Simulation summary

r2SCAN+rVV10 run on 71ZrO2-29WO3 glass (mol%) (remark: a learned potential made the glass) finished: density = 5.810 g/cc, Young's modulus E = 92.664 GPa, mean cationic coordination number ⟨CN⟩ = 6.038, mean bond length ⟨d⟩ = 2.061 Å, formation energy E_f = -3.146 eV per atom